Computed values

formula; symmetry; system; theory; remark; result
TiMnO4; #14; -1% biaxial strain in the (001) plane; HSE06 hybrid DFT; -; "calculated smallest direct gap 2.222 eV; largest spin moment on one atom 2.883 μB"
PaGeSe3; #26; -; r²SCAN+rVV10; -; "nearest neighbours (Ge–Se) 2.50 Å; nearest neighbours (Pa–Se) 2.87 Å"
Sr2Au4In3Bi; #115; -; r2SCAN meta-GGA; -; formation energy -0.57 eV/atom
YMgAlSe4; #74; F_Se center, site 8h at 0 0.01 0.75, in the growth that favours it most; r²SCAN+rVV10 with HSE06 band edges; -; formation energy with Fermi level in mid gap 0.17 eV
HfGeSe4; #88; +1.2% uniaxial strain along [100]; GGA-PBEsol; without LO-TO splitting; highest zone-center phonon 246 cm-1
Ta6CrMn5; Cmmm; -; r2SCAN meta-GGA; -; "elastic constant (C44) 88.2 GPa; elastic constant (C55) 90.6 GPa; elastic constant (C66) 174 GPa"
K3Sc3HfSe8; #166; -; r²SCAN+rVV10; -; "mean Bader basin volume (K) 21.3 Å³; mean Bader basin volume (Sc) 10.7 Å³; mean Bader basin volume (Hf) 13.3 Å³; mean Bader basin volume (Se) 36.0 Å³"
CaMg(PO4)F; #15; -; r2SCAN meta-GGA; -; "highest phonon frequency 1117 cm-1; highest longitudinal phonon frequency at gamma 1117 cm-1; mean phonon frequency 445 cm-1; Debye temperature of the mean phonon frequency 853 K; widest phonon gap 255 cm-1; zero point energy 82.7 meV/atom"
Ag6PdF12; R-3; -; r2SCAN meta-GGA; -; magnetic moment 0.11 μB/atom
La5Pd5Au2; C2/m; -; r2SCAN meta-GGA; -; "mean Bader charge (La) 1.49 e; mean Bader charge (Pd) -1.08 e; mean Bader charge (Au) -1.04 e"
MgInAlTe4; I-4; -; r²SCAN+rVV10 and r²SCAN; -; "largest longitudinal e 0.14 C/m²; largest longitudinal d 3.2 pC/N; largest shear d 7.1 pC/N; size of hydrostatic d 0.0 pC/N; largest longitudinal g 37.7 mV m/N; largest thickness coupling k2 0.4 %"
Y5Ge2Bi2; Cmce; -; r²SCAN+rVV10; -; "mean Bader charge (Y) 1.57 e; mean Bader charge (Ge) -2.13 e; mean Bader charge (Bi) -1.79 e"